First-principles data

compound & symmetry & functional & result \\
\hline
CdSe & P4_2/mnm, No. 136 & r2SCAN+rVV10 & nearest neighbours (Cd–Se) 2.62 Å \\
C16H16N2O & P-1, No. 2 & r2SCAN+rVV10 & nearest neighbours (C–H) 1.08 Å; nearest neighbours (O–N) 1.29 Å; nearest neighbours (C–N) 1.32 Å; nearest neighbours (C–C) 1.39 Å \\
C8H6Br2O2 & P2_1/c, No. 14 & r2SCAN+rVV10 & nearest neighbours (H–O) 1.01 Å; nearest neighbours (C–H) 1.08 Å; nearest neighbours (C–O) 1.23 Å; nearest neighbours (C–C) 1.38 Å; nearest neighbours (C–Br) 1.95 Å \\
Ta2Nb3W3 & Immm & r²SCAN & nearest neighbours (Ta–W) 2.74 Å; nearest neighbours (Nb–W) 2.75 Å \\
BaSrZn2In2 & P-3m1, No. 164 & r²SCAN & nearest neighbours (Zn–In) 2.83 Å; nearest neighbours (Sr–Zn) 3.30 Å; nearest neighbours (Ba–In) 3.72 Å \\
LiCu2AsS4 & I-42m, No. 121 & r²SCAN & nearest neighbours (As–S) 2.22 Å; nearest neighbours (Cu–S) 2.28 Å; nearest neighbours (Li–S) 2.45 Å \\
CaLaPt8B2 & P6/mmm, No. 191 & r²SCAN & nearest neighbours (Pt–B) 2.20 Å; nearest neighbours (Pt–Pt) 2.74 Å; nearest neighbours (La–Pt) 3.14 Å; nearest neighbours (Ca–Pt) 3.17 Å \\
BaAuAl2 & R3m, No. 160 & r²SCAN & nearest neighbours (Au–Al) 2.58 Å; nearest neighbours (Ba–Au) 3.42 Å \\
PdPtCuGe & F-43m & r²SCAN & nearest neighbours (Pd–Cu) 2.63 Å; nearest neighbours (Pd–Ge) 2.63 Å; nearest neighbours (Pt–Cu) 2.63 Å \\
NiMnSe4 & P2/m & r2SCAN+rVV10 & nearest neighbours (Ni–Se) 2.39 Å; nearest neighbours (Mn–Se) 2.46 Å \\
RbAmTe2 & P6_3/mmc, No. 194 & r2SCAN+rVV10 & nearest neighbours (Am–Te) 3.16 Å; nearest neighbours (Rb–Te) 3.65 Å \\
MnZn2 & P6/mmm & r²SCAN & nearest neighbours (Zn–Zn) 2.44 Å; nearest neighbours (Mn–Mn) 2.77 Å \\
FrAmSe4 & P4/nbm, No. 125 & r2SCAN+rVV10 & nearest neighbours (Se–Se) 2.39 Å; nearest neighbours (Am–Se) 3.03 Å; nearest neighbours (Fr–Se) 3.75 Å \\
CsH6I3 & P-1, No. 2 & r2SCAN+rVV10 & nearest neighbours (H–H) 0.75 Å; nearest neighbours (H–I) 1.73 Å; nearest neighbours (Cs–H) 3.31 Å \\
KLiBeS2 & I-4m2 & r²SCAN & nearest neighbours (Be–S) 2.24 Å; nearest neighbours (Li–S) 2.24 Å; nearest neighbours (K–S) 3.33 Å \\
Na2SrPaF8 & I-4m2 & r²SCAN & nearest neighbours (Pa–F) 2.31 Å; nearest neighbours (Na–F) 2.46 Å; nearest neighbours (Sr–F) 2.47 Å \\
Mn4Se2S3 & C2/m & r²SCAN & nearest neighbours (Mn–S) 2.50 Å; nearest neighbours (Mn–Se) 2.53 Å \\
CaLaCuAl & F-43m & r²SCAN & nearest neighbours (Ca–Al) 3.21 Å; nearest neighbours (Ca–Cu) 3.21 Å; nearest neighbours (La–Cu) 3.21 Å \\
C20H12Cl2N2 & P-1, No. 2 & r2SCAN+rVV10 & nearest neighbours (C–H) 1.08 Å; nearest neighbours (C–N) 1.32 Å; nearest neighbours (C–C) 1.37 Å; nearest neighbours (C–Cl) 1.74 Å \\
V(CN2)F & Cmcm, No. 63 & r2SCAN+rVV10 & nearest neighbours (C–N) 1.22 Å; nearest neighbours (V–F) 2.00 Å \\
Sc6PdAu5 & Cmmm, No. 65 & r²SCAN & nearest neighbours (Sc–Au) 2.82 Å; nearest neighbours (Sc–Pd) 2.90 Å \\
Co8Ge2B3 & Pmmn, No. 59 & r²SCAN & nearest neighbours (B–B) 1.81 Å; nearest neighbours (Co–B) 2.01 Å; nearest neighbours (Co–Ge) 2.33 Å \\
CaIrIn3 & Pnma & r²SCAN & nearest neighbours (Ir–In) 2.65 Å; nearest neighbours (Ca–Ir) 3.20 Å \\
InSeI & P3m1, No. 156 & r2SCAN+rVV10 & nearest neighbours (In–Se) 2.67 Å; nearest neighbours (In–I) 3.09 Å \\